Computed values

At the r2SCAN+U level, cobaltic oxide [C2/m] shows a mass per unit volume of 5.66 g/cm3 and an energy above the lowest-energy combination of other phases of 115 meV per atom. When Co2O3 (hexagonal) is measured, the density is 5.18 g/cm³. According to r2SCAN+rVV10, Ag$_{3}$F$_{2}$ [P6$_{3}$/mmc] has a mass per unit volume of 8.48 g/cm3, an energy above the lowest-energy combination of other phases of 4 meV per atom, an E$_{coh}$ of 3.24 eV atom⁻¹ and a N(E$_{F}$) of 0.09 per eV per atom.